* Ba8Pt3Cu (R-3m): r2SCAN+rVV10 CIELAB lightness 74, CIELAB a* -11, CIE 1976 b* coordinate 28, C*ab 30
* C10H12O8 (P-1), under 1 GPa pressure: LDA calculated direct band gap 2.934 eV
* InAl3N4 (Amm2): PBEsol on HSE06 bands + spin-orbit coupling electron mobility averaged over all directions at 300 K 1060 cm²/(V s), electron mobility parallel to the applied stress at 300 K 996.4 cm²/(V s), mean transverse electron mobility (⊥ to the loading axis, 300 K) 1091 cm²/(V s), μh (300 K, directional average) 77.99 cm²/(V s), μp (∥ stress, 300 K) 174.5 cm²/(V s), mean hole mobility transverse to the applied stress at 300 K 29.75 cm²/(V s)
* beta-Ga2O3, complex formed by magnesium replacing gallium and hydrogen in an interstitial position (Mg_{Ga}–H_{i}): PBE0 Eb (positive = bound) for (Mg_{Ga}–H_{i})[+] from Mg_{Ga}[0] + H_{i}[+] 0.36 eV, Eb (positive = bound) for (Mg_{Ga}–H_{i})[0] from Mg_{Ga}[-] + H_{i}[+] 0.66 eV
* Au2HfSSe2 (C2/m): rSCAN heat of formation -0.7 eV atom⁻¹
* Mg3ZnTe4 (P-43m): r2SCAN+rVV10 and r2SCAN hole polaron coupling constant (Froehlich alpha) 1.06, binding energy of the hole polaron 34 meV, polaron effective mass mp* (holes) 1.1 m_0, effective LO phonon energy ħω_LO 32 meV
* SrMg8Pd4 (I4/mmm): r²SCAN calculated Eg 0.0 eV
* K2TlAs (P21/m): r2SCAN+rVV10 elastic tensor component C44 16.0 GPa, elastic tensor component C55 7.6 GPa, elastic tensor component C66 8.8 GPa, elastic tensor component C15 -2.0 GPa, elastic tensor component C25 1.5 GPa, elastic tensor component C35 -2.1 GPa